* Ca2Pd2In3 (C2/m): r²SCAN energy above the hull (EAH) 35 meV/atom, cohesive energy (E_coh) 3.50 eV per atom, total density of states (TDOS) at E_F 0.38 per eV per atom, γ_band 6.23 mJ/(mol K²), mass density 6.60 g/cm^3
* Ca3PbF8 (Pm-3m): GGA-PBEsol ε_∞ (isotropic average) 2.601, directionally averaged linear coefficient of thermal expansion (CTE) at 300 K 19.75 ppm/K, thermodynamic Grüneisen parameter γ_th at 300 K 1.907, heat capacity at 300 K under constant pressure 278.4 J/(mol K), 298.15 K entropy 317.8 J/(mol K), n_avg (long-wavelength limit, mean over directions) 1.613
* shandite-type Ni3In2S2: r²SCAN energy above the hull (EAH) 0.0 meV/atom, cohesive energy (E_coh) 4.01 eV per atom, total density of states (TDOS) at E_F 0.42 per eV per atom, γ_band 6.93 mJ/(mol K²), mass density 6.94 g/cm^3
* V3CdN2 (P63/mmc): PBEsol+DMFT Sommerfeld coefficient 11.784 mJ/(mol K²)
* Fe4TeSe3 (Amm2): r2SCAN+rVV10 constant-volume heat capacity at 50 K 61.6 J/(mol K), constant-volume heat capacity at 100 K 126.4 J/(mol K), constant-volume heat capacity at 200 K 174.4 J/(mol K), constant-volume heat capacity at 298 K 187.2 J/(mol K), constant-volume heat capacity at 600 K 196.8 J/(mol K), constant-volume heat capacity at 1000 K 198.4 J/(mol K)
* TiV2Fe (Immm): r²SCAN energy above the hull (EAH) 30 meV/atom, cohesive energy (E_coh) 4.76 eV per atom, total density of states (TDOS) at E_F 0.54 per eV per atom, γ_band 5.12 mJ/(mol K²), mass density 6.57 g/cm^3
* Co4PtAl5 (P4/mmm): PBEsol+DMFT Sommerfeld coefficient 8.72 mJ/(mol K²)
* Ba2Sn7 (R-3m): r²SCAN energy above the hull (EAH) 178 meV/atom, cohesive energy (E_coh) 3.27 eV per atom, total density of states (TDOS) at E_F 0.58 per eV per atom, γ_band 12.33 mJ/(mol K²), mass density 6.38 g/cm^3, spin-orbit-corrected formation energy per atom -0.285 eV per atom